DFT results

Formula & Symmetry & System & Theory & Result \\
\hline
Ca$_2$MnNpO$_6$ & R-3, no. 148 & 237Np Mössbauer effect & r2SCAN meta-GGA & isomer shift against NpAl2 (Np) -56 mm/s \\
NpO$_{12}$Pu$_3$Rb$_4$ & I4/mmm, no. 139 & 237Np Mössbauer effect & r2SCAN meta-GGA & isomer shift against NpAl2 (Np) -60 mm/s \\
NNpP & Cmcm, no. 63 & 237Np Mössbauer effect & r2SCAN meta-GGA & isomer shift against NpAl2 (Np) -9 mm/s \\
PbNp2O8 & C2/m & 237Np Mössbauer spectrum & r2SCAN meta-GGA & isomer shift against NpAl2 (Np) -71 mm/s; quadrupole coupling (Np) -220.90 mm/s; field gradient Vzz (Np) -113 ×10²¹ V/m²; field gradient's asymmetry (Np) 0.96 \\